Computed values

formula, space group, case, theory, remark, result
VN(100)/MoSe2 monolayer, -, -, r²SCAN+rVV10 with HSE06 band edges, "this method failed a lab check: a barrier's change between two contacts, against spectra", n-type barrier height 0.348 eV; p-type barrier height 1.46 eV
Al1 Ga2 Lu1 O6, R-3, -, PBEsol, -, V/N 10.8 Å³ per atom
Ba2Mg6ZnGa, R-3m, -, r2SCAN, -, average Bader volume of Ba 34.7 Å3; average Bader volume of Mg 14.9 Å3; average Bader volume of Zn 61.4 Å3; average Bader volume of Ga 66.6 Å3
Ba2 In3 Mg1, Cm, (001)-plane biaxial strain: -0.75%, HSE06, -, computed bandgap 0.00 eV
C6 Pa2 Ta3 U1, P63/mcm, -, r2SCAN, -, formation energy -0.63 eV atom⁻¹
wurtzite GaN, P63mc, cadmium–calcium complex (Cd_Ga–Ca_Ga), r2SCAN, -, minimum computed energy of the pair at 4.5 Å relative to the pair at its shortest separation (total charge -2) -0.23 eV
MnGe, P63/mmc, -, r²SCAN+DMFT at 600 K with a fixed double counting, -, relative DMFT spectral weight of the magnetic ions at the poorer gap edge (taken as 0 for no gap or a gap set by a wide band) 0.00 %; DMFT average long-lived local moment per Mn atom 2.86 μB
Pm-3m FeRh(110) on Fm-3m PbSe(110), -, -, r²SCAN+rVV10, this method failed a lab check: work of separation, work per unit area to separate the interface into two free surfaces 1.65 J/m2
Ta6Mo, C2/m, -, r2SCAN, -, Fermi-level density of states g(EF) in the presence of SOC 1.06 per eV per atom
Ca2 O10 Si2 Sn1 Ti1, P-1, -, r2SCAN, -, nearest-neighbour Si–O distance 1.63 Å; nearest-neighbour Ti–O distance 1.85 Å; nearest-neighbour Sn–O distance 1.97 Å; nearest-neighbour Ca–O distance 2.25 Å
rock-salt CaSe, Fm-3m, "sodium incorporated on the calcium sublattice, under the most favorable growth conditions for the defect", r²SCAN+rVV10 with HSE06 band edges, further charges may be stable, formation energy (EF = Eg/2) -0.35 eV
Ga2 Ir1 Rh1 Y1, I-4m2, -, r2SCAN, -, computed energy gap including spin-orbit interaction 0.00 eV